Compound	Symmetry	Method	Result
monoclinic Ta2WN	#12	DFT-r2SCAN	volume of the unit cell (Z = 2) 113.4 Å³
triclinic AlHf2O3	#2	DFT-r2SCAN	volume of the unit cell 956.9 Å³; number of formula units Z 12; volume per atom 13.29 Å³
tetragonal Ca4BaTe5	#139	DFT-r2SCAN	volume of the unit cell 702.2 Å³; number of atoms in the cell 20
KYS2	R-3m	r2SCANh	volume of the unit cell (hexagonal axes) 310.1 Å³; number of atoms in the cell 12; volume per atom 25.84 Å³
As4Se2S3	P21/m	r2SCAN+D4	volume of the unit cell 480.6 Å³; number of formula units Z 2
orthorhombic Ta7N9	#71	DFT-r2SCAN	volume of the unit cell 364.2 Å³; number of atoms in the cell 32
Cd2SnSe2Te	I4/mmm	DFT-PBE	volume of the unit cell 321.9 Å³; number of formula units Z 2
Y3TaO7	Cmcm	MACE-MPA-0 (machine-learned potential)	volume of the unit cell 596.5 Å³; number of formula units Z 4; volume per atom 13.56 Å³
tetragonal K2ScH5	#123	PET-OMat-S (machine-learned potential)	volume of the unit cell (Z = 1) 159.3 Å³
Sc3Al2N5	C2/m	DFT-PBEsol	volume of the unit cell 202.4 Å³; number of atoms in the cell 20; volume per atom 10.12 Å³
Sr3Zn	P4/mmm	DFT-PBEsol	volume of the unit cell (Z = 1) 157.2 Å³
Cd4ZnS3Se2	Cm	PET-OMAD-S (machine-learned potential)	volume of the unit cell (20 atoms) 495.2 Å³
tetragonal Cs2TlCl5	#107	DFT-r2SCAN	volume of the unit cell (Z = 2) 591.8 Å³
tetragonal LiZnGaAs2	#115	r2SCAN+rVV10	volume of the unit cell (5 atoms) 95.80 Å³
Ba3Zn3N4	Pnna	DFT-r2SCAN	volume of the unit cell (40 atoms) 771.2 Å³; volume per atom 19.28 Å³
θ-aluminium oxide	#12	DFT-PBEsol	volume of the unit cell 188.6 Å³; number of formula units Z 4